LDA gives Zr dissolved in Al at 520°C under +1 GPa (remark: positive pressure is hydrostatic tension) a solute–vacancy exchange barrier of 1.08 eV, an attempt frequency of 5.35 THz, a solute tracer diffusion activation energy of 1.83 eV and a log10 of the impurity diffusion coefficient in cm² s⁻¹ of -13.24.